At the r2SCAN meta-GGA level, CsLu(BH4)4 in I4_1/a shows an energy above hull of 0.0 meV/atom, a cohesive energy of 3.42 eV/atom and a density of 2.34 g/cm³.

At the r²SCAN+U level, Li3CrO4 in Pc shows an energy above hull of 0.0 meV/atom and a density of 2.73 g/cm³.

At the r²SCAN+rVV10 level, C19H13BrOS in P-1 shows an energy above hull of 191 meV/atom, a cohesive energy of 5.28 eV/atom and a density of 1.72 g/cm³.

According to r2SCAN meta-GGA, Nd3Si2S8I in C2/c (remark: 4f levels left out) has an energy above hull of 0.0 meV/atom, a density of 4.29 g/cm³ and a formation energy with spin-orbit coupling of -1.680 eV/atom. When Nd3Si2S8I (C2/c) is measured, the density is 4.405 g/cm³ (single crystal, calculated from the X-ray cell).

At the r2SCAN meta-GGA level, LaNbO4 in P2/c shows an energy above hull of 7 meV/atom, a cohesive energy of 7.04 eV/atom and a density of 5.94 g/cm³. When LaNbO4 (monoclinic, C2/c) is measured, the density is 5.906 g/cm³ (powder, X-ray density, XRD unit cell).

At the r²SCAN+U level, CeP5O14 in Pmna shows an energy above hull of 0.0 meV/atom and a density of 3.24 g/cm³. As measured, CeP5O14 (P21/c) has a density of 3.5 g/cm³.

According to r²SCAN+rVV10, Cs2LaInCl6 in P2_1/c has an energy above hull of 64 meV/atom, a cohesive energy of 3.89 eV/atom and a density of 3.37 g/cm³.

According to r²SCAN+rVV10, KRuH2Br8 in C2/m has an energy above hull of 30 meV/atom, a cohesive energy of 2.56 eV/atom and a density of 3.88 g/cm³.

According to r²SCAN+rVV10, MnPt3O8 in R-3m has an energy above hull of 108 meV/atom, a cohesive energy of 4.63 eV/atom, a density of 9.27 g/cm³ and a formation energy with spin-orbit coupling of -0.935 eV/atom.

At the r2SCAN meta-GGA level, RbUSbO6 in Imma shows an energy above hull of 0.0 meV/atom, a cohesive energy of 5.32 eV/atom, a density of 5.80 g/cm³ and a formation energy with spin-orbit coupling of -2.483 eV/atom.

According to r2SCAN meta-GGA, AgIr2F11 in I4/mcm has an energy above hull of 26 meV/atom, a cohesive energy of 3.50 eV/atom, a density of 5.53 g/cm³ and a formation energy with spin-orbit coupling of -1.605 eV/atom.

According to r²SCAN+rVV10, Ca4BiI5 in C2/m has an energy above hull of 6 meV/atom, a cohesive energy of 3.53 eV/atom, a density of 4.35 g/cm³ and a formation energy with spin-orbit coupling of -1.645 eV/atom.